r2SCAN+rVV10 gives Pd3Sn(100)/Cu(111), lattice match 3 a work of separation of 3.38 J/m², a shortest distance across of 2.41 Å and a contact potential of 0.0886 eV.
r2SCAN+rVV10 gives cubic ZnS(110)/HfSiO4(101) a work of separation of 0.98 J/m², a shortest distance across of 2.02 Å and an interface dipole of 1.73 eV.
r2SCAN+rVV10 predicts that ScAl3(111)/BaCu2O2(100) (remark: this method failed a lab check: work of separation) has a work of separation of 1.53 J/m².
r2SCAN+rVV10 gives SrTiO3(110)/AgAlO2(10-10) a work of separation of 0.85 J/m², a shortest distance across of 1.97 Å and an interface dipole of -1.30 eV.